[r2SCAN] HfZn₂ (space group No. 227), in the unit cell of HfW₂: dimensionless electron–phonon coupling λ_el-ph = 0.813, electron mean free path λ (300 K) = 1.867 nm